Ir2HfSi (Cmcm)
functional: r2SCAN
density of states at the Fermi energy: 0.57 per eV per atom

ordered Ga0.2Al0.8As0.6P0.4 (Cmc21), point defect Ge(As)
functional: the study of a defect (r2SCAN, along one configuration coordinate)
RT width of the acceptor PL band: 0.22 eV
defect electron-phonon coupling strength (Huang-Rhys S): 3.7

K2HgSi4O10 (P-1)
functional: r2SCAN
mean K Bader volume: 20.1 Å^3
mean Hg Bader volume: 21.9 Å^3
mean Si Bader volume: 2.8 Å^3
mean O Bader volume: 17.7 Å^3

Ti2Pt (I4/mmm)
functional: PET-OMAD-S (machine-learned potential)
mean atomic volume: 15.4 A^3/atom

ReCo2Si (Fm-3m), on the lattice of MnCo2Si
functional: r2SCAN
magnetic moment per atom: 1.09 μ_B/atom

V3Cr3Mn2 (Pmmm)
functional: r2SCAN + spin-orbit coupling
spin contribution to the magnetization: 0.08 T

Ta2Pd3 (I4/mmm)
functional: r2SCAN
C11: 338 GPa
C12: 113 GPa
C13: 166 GPa
C33: 293 GPa
C44: 104 GPa
C66: 28.7 GPa

HfTi2Si2 (P4/mbm)
functional: r2SCAN
unscreened plasma frequency: 3.77 eV
RMS Fermi velocity: 3.44 ×10⁵ m/s
ρλ: 12.5 ×10⁻¹⁶ Ω m²
lowest free-carrier plasma energy: 3.06 eV
largest principal plasma frequency: 4.90 eV
resistivity–mean free path product along the best axis: 7.63 ×10⁻¹⁶ Ω m²

ScAg2Zn(001) surface (Cmcm), 9.2 Å film
functional: PBEsol
surface formation energy: 1.27 J/m^2

HfTi4In3 (P4/mmm)
functional: r2SCAN
remark: With all its spins parallel, the crystal lies 5.6 meV per spin above this order in r2SCAN, which is far less than in the model. So its spins don't follow the model, and none of these values can be relied on
θCW: -114 K

BaPtGe3 (I4mm)
functional: r2SCAN
rms atomic displacement of barium per Cartesian direction at 0 K: 0.037 Å
rms atomic displacement of platinum per Cartesian direction at 0 K: 0.031 Å
rms atomic displacement of germanium per Cartesian direction at 0 K: 0.043 Å

K3CuCl5 (Ibam)
functional: r2SCAN+rVV10
E_hull: 31 meV per atom
cohesive energy: 3.27 eV/atom
density: 2.48 g/cm^3

Cs2HfF6 (P-3m1), point defect S(F), in the growth that favours it most
functional: r2SCAN with HSE06 band edges
remark: further charges may be stable
formation energy for EF in the middle of the band gap: 1.96 eV

Al2YBiO6 (Cm)
functional: HSE06
formation energy: -2.71 eV/atom

BaLaAlO4 (P212121), electron transport
functional: r2SCAN + spin-orbit coupling
peak τ-scaled power factor σS²/τ at room temperature: 7.0 ×10¹⁰ W/(m K² s)
peak τ-scaled power factor σS²/τ at 600 K: 14 ×10¹⁰ W/(m K² s)
peak τ-scaled power factor σS²/τ at 900 K: 16 ×10¹⁰ W/(m K² s)

ZnCoP2O7 (P21/c)
functional: r2SCAN+U
magnetic moment per atom: 0.00 μ_B/atom